Compound & Space group & Theory & Result \\
\hline
Hg3Zn2S5 & R3m & Stillinger-Weber (force field) & elastic modulus C$_{44}$ 23.13 GPa; Poisson's ratio (Hill) 0.350; longitudinal sound velocity v$_l$ (polycrystalline) 4.297 km s⁻¹; v$_t$ (polycrystal) 2.062 km s⁻¹; Debye temperature (elastic) 243.3 K \\
Ac$_3$SiSe$_2$ & Immm & r²SCAN+rVV10 & free-carrier plasma energy without interband screening 3.47 eV; minimum unscreened plasma energy over polarizations 3.36 eV; lowest plasmon frequency 12.00 eV; opaque-surface solar absorptance α$_{sol}$ 67 %; T$_{lum}$ (film thickness 10 nm) 60 %; hyperbolic bandwidth 0.00 eV \\
NbAs (001)/CoGe (110) & - & r²SCAN+rVV10 & shortest interfacial contact distance 2.31 Å \\
Li2Ti3O7 & P21/m & r2SCAN & elastic tensor component C$_{11}$ 113 GPa; elastic tensor component C$_{12}$ 86.9 GPa; elastic tensor component C$_{13}$ 45.4 GPa; elastic tensor component C$_{22}$ 271 GPa; elastic tensor component C$_{23}$ 94.4 GPa; elastic tensor component C$_{33}$ 207 GPa \\
CeEu4S5 & I4/mmm & r2SCAN & saturation magnetic polarisation J$_s$ 0.055 T; P(E$_F$) 16 % \\
PbHg$_4$S$_3$Se$_2$ & C2/m & PET-OMAD-S (machine-learned potential) & Hill shear modulus 19.32 GPa; Hill-averaged Young's modulus 52.96 GPa; Poisson's ratio (Hill) 0.370; longitudinal sound velocity v$_l$ (polycrystalline) 3.150 km s⁻¹; v$_t$ (polycrystal) 1.430 km s⁻¹; Debye temperature (elastic) 170.8 K \\
ScPt$_3$ (100)/Cu$_2$CdSiS$_4$ (010) & - & r²SCAN+rVV10 & shortest interfacial contact distance 2.34 Å; dipole-induced potential shift at the interface 0.47 eV \\
Tb$_4$PdGa$_{12}$ & Im$\bar{3}$m & r2SCAN & imaginary part of the interband dielectric function at 0.5 eV 110; imaginary part of the interband dielectric function at 0.75 eV 70; imaginary part of the interband dielectric function at 1 eV 54; imaginary part of the interband dielectric function at 1.25 eV 47; imaginary part of the interband dielectric function at 1.5 eV 36; imaginary part of the interband dielectric function at 2 eV 28 \\